First-principles data

PBEsol run on TiAgAl2 (I-4m2) finished: cell volume V = 127.7 Å³, number of formula units Z = 2
PBEsol run on B1 NaBr finished: unit cell volume = 209.0 Å³, number of formula units Z = 4, volume per atom = 26.13 Å³
r2SCAN run on Y₄Ir₃Cu (No. 123) finished: conventional cell volume (Z = 1) = 161.7 Å³, volume per atom = 20.22 Å³
r2SCAN+rVV10 run on Na₈As₂Se (No. 12) finished: volume of the unit cell (Z = 2) = 531.3 Å³